Calculated properties

Boltzmann equation in r2SCAN+U gives Cu2TiTa3O11 (Cc, monoclinic) (temperature: 300) a r2SCAN+U average phonon linewidth-to-frequency ratio at 300 K of 3.2 % and a relative contribution of phonon coherences to the lattice thermal conductivity at 300 K (BTE, r2SCAN+U) of 33.12 %.
Boltzmann equation in r2SCAN+U predicts that EuCu3O4 (Pm-3n) has a r2SCAN+U average phonon linewidth-to-frequency ratio at 300 K of 2.8 %.